First-principles data

1. LiYSSe (space group R3m): HSE06+BSE binding energy of the lowest direct exciton 0.437 eV, energy of the lowest bright exciton 3.296 eV, refractive index at 589 nm with excitons 2.765
2. K5CmO5 (space group C2/m): r2SCAN net moment 0.00 μB per formula unit